DFT results

Crystal, Symmetry, System, Functional, Electronic heat capacity coefficient γ [mJ/(mol K²)]
TiAlB4, P6/mmm, ε_biax = +1.5% in the (11-20) plane, PBEsol+DMFT, 3.138